Simulation summary

B2 Co3 Zr1 (No. 191) by GGA-PBE → cell volume V (Z = 1) 62.00 Å³
As1 Ba2 Li2 P1 (No. 187) by SCAN+rVV10 → unit cell volume (6 atoms) 156.6 Å³